B2 MnNi (Pm-3m) by r2SCAN → mean linear thermal expansion (1000 K) 9.6 ppm/K, mean linear thermal expansion (1300 K) 9.5 ppm/K
defect chalcopyrite manganese gallium selenide by r2SCAN → mean linear thermal expansion (1000 K) 8.9 ppm/K, mean linear thermal expansion (1300 K) 8.9 ppm/K
wurtzite magnesium telluride (#186) by r2SCAN+rVV10 → mean linear thermal expansion (1000 K) 5.8 ppm/K, mean linear thermal expansion (1300 K) 5.8 ppm/K
TaN (P-62m) by r2SCAN → mean linear thermal expansion (1000 K) 5.6 ppm/K, mean linear thermal expansion (1300 K) 5.7 ppm/K